Task: estimate the LDA result for a sheet of MoSTe [P63mc] (2 layers).
Answer: cleavage energy 0.5 J/m²

Task: estimate the LDA result for a sheet of Sb2Se3 [Pnma] (1 layer).
Answer: cleavage energy 0.4 J/m²

Task: estimate the MACE-MPA-0+D3(BJ) (machine-learned potential) result for an ultrathin sheet of Bi3SbSe2Te4 [Pm, monoclinic] (2-layer stack).
Answer: cleavage energy 0.5 J/m²

Q: What does SevenNet-l3i5+D3(BJ) (machine-learned potential) give for a sheet of Hf2SnS6 [C2/m] (2 layers)?
A: The cleavage energy is 0.4 J/m².

Task: estimate the PET-OMat-S+D3(BJ) (machine-learned potential) result for an ultrathin sheet of HfSSe [P3m1, trigonal] (2-layer stack).
Answer: cleavage energy 0.4 J/m²

Task: estimate the PBE+D3(BJ) result for an ultrathin sheet of SnSSe [P3m1, trigonal] (3-layer stack).
Answer: cleavage energy 0.3 J/m²

Task: estimate the PET-OMAD-S+D3(BJ) (machine-learned potential) result for an ultrathin sheet of BiSbSe2Te [R3m, rhombohedral] (2-layer stack).
Answer: cleavage energy 0.7 J/m²

Q: What does PBE+D3(BJ) give for an ultrathin sheet of 1T-HfSe2 (2-layer stack)?
A: The cleavage energy is 0.5 J/m².